Calculated properties

Formula	Symmetry	Method	Result
In₄Au₄Ba	P4₂/nmc	DFT-r2SCAN	energy above hull 17 meV/atom; cohesive energy 3.31 eV/atom; states at Fermi level 0.43 per eV per atom; unenhanced Sommerfeld coefficient 9.18 mJ/(mol K²); density 10.37 g/cm³; formation energy with spin-orbit coupling -0.508 eV/atom
PtBaP₂	P2/m	DFT-r2SCAN	energy above hull 47 meV/atom; cohesive energy 4.67 eV/atom; states at Fermi level 0.09 per eV per atom; unenhanced Sommerfeld coefficient 0.88 mJ/(mol K²); density 6.99 g/cm³; formation energy with spin-orbit coupling -1.040 eV/atom
ordered Ta₀.₅Nb₀.₅Pt	Cmmm	DFT-r2SCAN	energy above hull 8 meV/atom; cohesive energy 7.14 eV/atom; states at Fermi level 0.54 per eV per atom; unenhanced Sommerfeld coefficient 2.52 mJ/(mol K²); density 17.08 g/cm³; formation energy with spin-orbit coupling -0.699 eV/atom
FeCu₃Cs₂F₁₂	C2/m	r2SCAN+U	energy above hull 0.0 meV/atom; states at Fermi level 0.10 per eV per atom; unenhanced Sommerfeld coefficient 4.3 mJ/(mol K²); density 4.49 g/cm³